When Co<sub>2</sub>NiPd intermetallic (P2<sub>1</sub>/m) is calculated with DFT-PBEsol, the lowest Γ-point phonon frequency excluding acoustic modes (imaginary reported as negative) is 81.54 cm^-1. When Mg<sub>2</sub>Pb<sub>3</sub>S<sub>3</sub>Se<sub>2</sub> (R-3m) (biaxially strained by +1% in the (10-10) plane) is calculated with DFT-HSE06, the lowest Γ-point phonon frequency excluding acoustic modes (imaginary reported as negative) is 31.72 cm^-1. We ran MACE-MPA-0 (machine-learned potential) on SrMg<sub>2</sub>Sb<sub>2</sub>O<sub>8</sub> (P-3) and found that its lowest Γ-point phonon frequency excluding acoustic modes (imaginary reported as negative) is 66.84 cm^-1. When Ca2InGaAs2 (P4mm) (at 3 GPa) is calculated with SevenNet-0 (machine-learned potential), the lowest Γ-point phonon frequency excluding acoustic modes (imaginary reported as negative) is 22.78 cm^-1. We ran HSE06+D3(BJ) on α-oxygen (O) and found that its lowest Γ-point phonon frequency excluding acoustic modes (imaginary reported as negative) is 77.31 cm^-1. When RhAu intermetallic (I4<sub>1</sub>/amd) is calculated with HISS, the lowest Γ-point phonon frequency excluding acoustic modes (imaginary reported as negative) is 127.0 cm^-1. We ran PET-OMAD-S (machine-learned potential) on SrPd2SiP (I4mm) and found that its lowest Γ-point phonon frequency excluding acoustic modes (imaginary reported as negative) is 106.2 cm^-1. We ran DFT-r2SCAN on the rhodium nickel germanide Rh<sub>2</sub>NiGe (P4/mmm) and found that its lowest Γ-point phonon frequency excluding acoustic modes (imaginary reported as negative) is 99.10 cm^-1.